Formula & Space group & System & Theory & Remark & Result \\
\hline
K2P3 & Fmmm & As substituting for P (8-fold site), 16.7% As & WC & doubtful & computed largest gap near E$_{F}$ 0.740 eV \\
LN-type ZnSnO$_{3}$ & - & for T = 300 K & r2SCAN meta-GGA & - & frequency ω at which the normalized cumulative κ$_{L}$ reaches 50% 64 cm-1; frequency ω at which the normalized cumulative κ$_{L}$ reaches 90% 189 cm-1 \\
AgPd$_{2}$Te$_{2}$ & #12 & - & r2SCAN meta-GGA & - & Re ε$_{r}$ at 633 nm wavelength -6.2; imaginary part of the relative permittivity at 633 nm 6.2 \\
CsBe2H5 & P4132 & - & r2SCAN shifted to the HSE06 gap & - & n$_{∞}$ 1.71; electronic dielectric constant 2.91; index of refraction n for 589 nm light 1.73; V$_{d}$ 37; photon energy at which the direct absorption coefficient reaches 1 μm⁻¹ 6.39 eV; computed absorption onset relative to the band gap 0.04 eV \\
CaPdO3 & Cmcm & - & SevenNet-0+D3(BJ) (machine-learned potential) & - & bulk modulus B 148 GPa \\
NaBO$_{2}$ & #167 & - & DFT (PBEsol) & - & computed band gap 4.1 eV \\
ScGeSbO$_{6}$ & #102 & Ge vacancy & r2SCAN with HSE06 band edges & - & emission linewidth at 300 K for electron capture by the -3 charge state 0.67 eV \\
MgHg3Se4 & P-43m & Se on Hg's site, in the growth that favours it most & r2SCAN+rVV10 with HSE06 band edges & - & defect formation energy at the valence band maximum (q = +2) 0.83 eV; defect formation energy at the valence band maximum (q = +1) 1.12 eV; defect formation energy at the valence band maximum (q = 0) 1.48 eV; defect formation energy at the valence band maximum (q = -1) 2.56 eV; defect formation energy at the valence band maximum (q = -2) 3.60 eV \\
CuAu-I ordered InGaAs2 & P-4m2 & S on As's site next to a vacancy of As, an ordered alloy & HSE06 hybrid DFT & - & complex binding energy (p-type limit, E$_{F}$ = E$_{v}$, > 0 is attractive) -0.06 eV; complex binding energy (E$_{F}$ = E$_{v}$ + E$_{g}$/2, > 0 is attractive) -0.06 eV; complex binding energy (n-type limit, E$_{F}$ = E$_{c}$, > 0 is attractive) 0.02 eV; complex binding energy (neutral pair from neutral constituents, > 0 is attractive) 0.02 eV \\
MgZrN$_{2}$ & #141 & N vacancy & HSE06 hybrid DFT & further charges may be stable & trap level E$_{t}$ − E$_{v}$ (3+/2+) 0.74 eV; trap depth E$_{c}$ − E$_{t}$ (3+/2+) 0.86 eV; trap level E$_{t}$ − E$_{v}$ (2+/+) 1.42 eV; trap depth E$_{c}$ − E$_{t}$ (2+/+) 0.18 eV; trap level E$_{t}$ − E$_{v}$ (+/0) 1.60 eV; trap depth E$_{c}$ − E$_{t}$ (+/0) 0.00 eV \\
YCu$_{2}$Sn$_{2}$ (102) surface & #129 & top layer Cu, then Y & r2SCAN meta-GGA & - & out-of-plane displacement of outer copper atoms (positive away from the slab centre) -0.87 Å \\
ordered Zr$_{0.5}$Ti$_{0.5}$C & #166 & - & r2SCAN meta-GGA & - & computed band gap 0.0 eV \\